Computed values

| Formula | Space group | Theory | TO phonon at Γ [cm⁻¹] | experiment |
|---|---|---|---|---|
| zinc blende HgSe | F-43m | RPBE | 98.2 | zone-centre TO phonon = 121 cm⁻¹ (cubic) |